Q: What does r2SCAN give for Au2Ti3V3 (Pmm2, no. 25)?
A: The net spin moment with SOC is 0.71 μB per formula unit.

Task: estimate the r2SCAN result for Al3Hf5 (P63/mcm, no. 193).
Answer: net spin moment with SOC 0.35 μB per formula unit

Task: estimate the r2SCAN result for PSb2Sc6 (P-62m, no. 189).
Answer: net spin moment with SOC 2.11 μB per formula unit